trigonal Zr3Re2Ga (P-3m1) / DFT (r2SCAN) / calculated energy band gap 0.00 eV
monoclinic KSmP2S7 (P2_1/c) / DFT (r2SCAN) / P–S nearest-neighbor distance 2.00 angstrom / Sm–S nearest-neighbor distance 2.84 angstrom / K–S nearest-neighbor distance 3.27 angstrom
AgCuSn4 (P4/mmm) / DFT (LDA) / E_f 0.08 eV per atom
LaIr3Pt2 (P6/mmm) / hybrid DFT (HSE06) / lowest ω_opt(Γ) (< 0 if imaginary) 46.72 cm-1
TaTiGaC (P63/mmc), random alloy / DFT (r2SCAN) / average Ta–C nearest-neighbor distance 2.16 angstrom / average Ti–C nearest-neighbor distance 2.13 angstrom
Fe3OF5 (Cmmm) / r2SCAN+U shifted to the HSE06 gap / calculated energy difference ΔE (absorption onset minus band gap) 0.01 eV / direct absorption onset at α = 10 μm⁻¹ 2.90 eV / α at 589 nm (direct transitions only) 0.10 per μm / limiting efficiency of a 0.5-micrometre-thick solar cell based on the direct absorption spectrum 11.8 %
cubic CuSi2 (Fm-3m), nonmagnetic calculation / DFT (r2SCAN) / theoretical density 4.50 g cm⁻³ / cohesion energy 4.16 eV per atom / density of states at the Fermi level 0.313 per eV per atom
triclinic Hf2ON2 (P1), Va_O defect, 1a site (0.52, 0.99, 0.7), most favorable growth conditions for the defect / r2SCAN with HSE06 band edges (remark: further charges may be stable) / defect formation energy of the +2 charge state for E_F at the valence band edge -1.74 eV / defect formation energy of the +1 charge state for E_F at the valence band edge -0.01 eV / defect formation energy of the 0 charge state for E_F at the valence band edge 2.17 eV
Al8SbAs7 (F-43m), Sb vacancy / r2SCAN with HSE06 band edges (remark: further charges may be stable) / zero-phonon energy for hole capture at a centre of charge 0 1.13 eV / relaxation energy E_rel (hole capture, initial charge 0) 0.30 eV / average phonon energy for hole capture in charge state 0 28 meV / Huang–Rhys factor S (lower bound, hole capture, q = 0) 10.6 / classical hole capture barrier (q = 0) 0.56 eV / PL peak position for radiative hole capture by the 0 charge state 0.82 eV
orthorhombic ordered Mg0.5Zn0.5S(010) surface (Pna2_1), terminated by MgZnS2 over MgZnS2, pattern: 2 of 2 that end so / DFT (r2SCAN) / directionally averaged tensile surface stress 0.2 N/m
rhombohedral KYIn2Cl6 (R3) / SCAN / calculated smallest valence-to-conduction band gap at the same k-point 4.316 eV
monoclinic Ba3ZnW2O9 (C2) / r2SCAN+U / EFG V_zz (Zn) 0.77 ×10²¹ V/m² / asymmetry parameter of the electric field gradient at Zn 0.47 / absolute value of the nuclear quadrupole coupling constant of zinc 2.28 MHz / highest ν_NQR(Zn) 0.656 MHz / EFG V_zz (W) -7.39 ×10²¹ V/m² / asymmetry parameter of the electric field gradient at W 0.51